formula & symmetry & functional & powder SHG coefficient [pm/V] & maximum SHG coefficient d for parallel pump and harmonic polarizations [pm/V] & Miller's delta [pm/V] \\
\hline
La$_{3}$AuGeS$_{7}$ & No. 173 & r²SCAN & 6.72 & 7.91 & 0.031 \\